Crystal  Space group  Method  Result
Ir₂SrB₂  No. 70  r2SCAN meta-GGA  elastic constant (C44) 78.3 GPa; elastic constant (C55) 96.9 GPa; elastic constant (C66) 84.8 GPa
Ti₄ZnC₂Bi  No. 187  r2SCAN meta-GGA  field gradient Vzz (Bi) -61.6 ×10²¹ V/m²; field gradient's asymmetry (Bi) 0.00; quadrupole coupling size (Bi) 628 MHz; highest NQR line (Bi) 105 MHz